r²SCAN predicts that monoclinic Ni$_4$AuGa in C2/m has a modulus of the Ni atomic spin moment with SO coupling of 0.37 Bohr magnetons and a total spin magnetization with SOC of 1.36 μB per formula unit.
r2SCAN+U predicts that trigonal RbTlNpBr$_6$ in P-31c has a modulus of the Np atomic spin moment with SO coupling of 2.84 Bohr magnetons and a total spin magnetization with SOC of 2.88 μB per formula unit.
r2SCAN+rVV10 gives monoclinic Y$_2$In$_3$NpTe$_6$ in C2/m a modulus of the Np atomic spin moment with SO coupling of 3.70 Bohr magnetons.
r²SCAN gives monoclinic Cu$_2$SbF$_8$ in C2/m a modulus of the Cu atomic spin moment with SO coupling of 0.43 Bohr magnetons and a total spin magnetization with SOC of 0.99 μB per formula unit.